| formula | system | theory | remark | result |
|---|---|---|---|---|
| β-gallium(III) oxide | Ca–Hf defect pair (Ca_Ga–Hf_Ga) | hybrid DFT (HSE06) | - | E_bind for Fermi level at the host's own trapped hole's level (positive = bound) 0.07 eV; E_bind for EF at midgap (positive = bound) 0.55 eV; E_bind for EF at the CBM (positive = bound) 0.55 eV; E_bind for neutral defects (positive = bound) 3.97 eV |
| cubic yttria | Hf–N defect pair (Hf_Y–N_O) | hybrid DFT (HSE06) | Hf_Y–N_O(+5) may not be converged | E_bind for (Hf_Y-N_O)^{5+} formed from Hf_Y^{+} + N_O^{4+} (positive = bound) -0.93 eV |